Calculated properties

According to r2SCAN+rVV10, tetragonal Pa (110) on a monoclinic Ga$_{2}$O$_{3}$ (100) substrate has a shortest distance across of 2.43 Å and an interface dipole of -0.25 eV.
At the r2SCAN+rVV10 level, Fd-3m LaNi2(111) on P63/mmc WSe2(0001) shows a shortest distance across of 2.43 Å and an interface dipole of -0.84 eV.
According to r2SCAN+rVV10, Pm-3m ThRh3(100) on P-4m2 InGaSb2(001) [zincblende (100)] has a shortest distance across of 2.40 Å and an interface dipole of 0.59 eV.
According to r2SCAN+rVV10, Cmcm Nb2B3(010) on P-3m1 MgCl2(0001) has a shortest distance across of 2.78 Å and an interface dipole of 2.07 eV.
According to r2SCAN+rVV10, cubic Cu$_{3}$VS$_{4}$ (110) on a cubic CdSe (110) substrate has a shortest distance across of 2.28 Å.
According to r2SCAN+rVV10, Pnma Cr3C2(001) on Pm-3m PbTiO3(100) has a shortest distance across of 1.97 Å and an interface dipole of 0.85 eV.
At the r2SCAN+rVV10 level, orthorhombic Sr$_{2}$Ta$_{2}$O$_{7}$ (010) on an orthorhombic Au$_{2}$O$_{3}$ (110) substrate shows a shortest distance across of 2.04 Å.
At the r2SCAN+rVV10 level, cubic ZnS (100) on a SiO$_{2}$ (100) [I$\bar{4}$2d] substrate, fit 3 shows a shortest distance across of 1.81 Å.
According to r2SCAN+rVV10, cubic VN (100) on an orthorhombic YAlO$_{3}$ (001) substrate, fit 2 has a shortest distance across of 1.96 Å and an interface dipole of 0.206 eV.
According to r2SCAN+rVV10, cubic LaCd (100) on a rhombohedral CuCrO$_{2}$ (1$\bar{1}$02) substrate has a shortest distance across of 2.33 Å and an interface dipole of -0.66 eV.
According to r2SCAN+rVV10, cubic TmTl (110) on a tetragonal Bi$_{2}$O$_{2}$Se (101) substrate has a shortest distance across of 2.00 Å.
At the r2SCAN+rVV10 level, orthorhombic Cu$_{3}$Al (100) on a tetragonal AgAuF$_{4}$ (101) substrate shows a shortest distance across of 1.67 Å and an interface dipole of -2.70 eV.